According to r2SCAN, MoNi2Pt [Pnma] has a ρ × λ (worst axis) of 34.3 ×10⁻¹⁶ Ω m². At the rVV10 level, AuAlSSe [Pm] shows a min. optical phonon freq. at Γ (imag. as negative) of 47.75 1/cm. At the r2SCAN level, Y2RhPd [Pmc21] shows an avg. Bader charge (Y) of 1.63 e, an avg. Bader charge (Rh) of -1.72 e and an avg. Bader charge (Pd) of -1.54 e. At the r2SCAN+rVV10 level, Rb2LiVS4 [Fddd] shows a V–S nearest-neighbor distance of 2.15 Å, a Li–S nearest-neighbor distance of 2.39 Å and a Rb–S nearest-neighbor distance of 3.39 Å. At the r2SCAN level, YWN3 [Ama2] shows a largest thickness-shear coupling k² of 2.9 %, a maximum effective transverse piezoelectric stress constant of a clamped thin film of 0.74 C m⁻² and a highest piezoelectric harvester figure of merit of 3.2 GPa. At the HISS level, TaV6 [I4/mmm] (remark: doubtful: it relaxed to a cell whose proportions differ from the given one's by over 8%) shows a calculated band gap of 0.00 eV. At the RPA@r2SCAN level, BiSc2AlN4 [Pmmm] shows an E_form of -0.96 eV/atom. At the r2SCAN level, SrZn2AsN [Cmcm] shows a second-order elastic constant C44 of 33.7 GPa, a second-order elastic constant C55 of 47.9 GPa and a second-order elastic constant C66 of 17.7 GPa.